{"formula": "NHCl", "sg": "P2, #3", "xc": "r²SCAN+rVV10", "conventional cell volume (Z = 4) [Å³]": 189.1}
{"formula": "scandium gallium nitride Sc2GaN3", "sg": "P-3m1, #164", "xc": "LAK", "unit cell volume [Å³]": 65.95, "number of formula units Z": 1, "volume per atom [Å³]": 10.99}
{"formula": "barium cobalt oxide Ba3Co3O8", "sg": "P21/m, #11", "xc": "r²SCAN+U", "unit cell volume [Å³]": 392.8, "number of formula units Z": 2}
{"formula": "Zr2NbCu", "sg": "P4/mmm", "xc": "r²SCAN", "unit cell volume [Å³]": 75.04, "number of formula units Z": 1}
{"formula": "sodium peroxide (NaO)", "sg": "P42/mmc, #131", "xc": "LDA", "volume of the unit cell [Å³]": 62.95, "number of atoms in the cell": 4}
{"formula": "zinc sulfide (ZnS)", "sg": "Cm, #8", "xc": "r²SCAN", "cell volume V [Å³]": 312.8, "number of atoms in the cell": 16}
{"formula": "alpha-beryllium sulfate", "xc": "r²SCAN", "unit cell volume [Å³]": 139.6, "number of formula units Z": 2}
{"formula": "C4H8N3O4As", "sg": "P1, #1", "xc": "rVV10", "cell volume V (Z = 1) [Å³]": 196.7}
{"formula": "IrAu8", "sg": "I4/mmm", "xc": "r²SCAN", "unit-cell volume (Z = 2) [Å³]": 308.0}
{"formula": "CaLa2Ag", "sg": "Immm", "xc": "r²SCAN", "volume of the unit cell [Å³]": 257.3, "number of formula units Z": 2, "volume per atom [Å³]": 32.16}
{"formula": "CsCl-type LaIn", "xc": "PET-OMAD-S (machine-learned potential)", "unit-cell volume (Z = 1) [Å³]": 58.54}
{"formula": "C24H36N2O4S2", "sg": "P-1, #2", "xc": "r²SCAN+rVV10", "unit cell volume (Z = 1) [Å³]": 592.3}
{"formula": "Al3In3As2Sb4", "sg": "P3m1, #156", "xc": "GGA-PBEsol", "conventional cell volume [Å³]": 355.9, "number of formula units Z": 1, "volume per atom [Å³]": 29.65}
{"formula": "high tridymite (silica)", "xc": "non-SCC DFTB (tight binding)", "unit cell volume (12 atoms) [Å³]": 194.6, "volume per atom [Å³]": 16.21}
{"formula": "mercury zinc sulfide HgZn2S3", "sg": "I-4m2, #119", "xc": "Stillinger-Weber (force field)", "volume of the unit cell (Z = 2) [Å³]": 257.5, "volume per atom [Å³]": 21.46}
{"formula": "KLiBe2Cl6", "sg": "R-3", "xc": "r²SCAN+rVV10", "unit cell volume (hexagonal axes, 30 atoms) [Å³]": 723.0}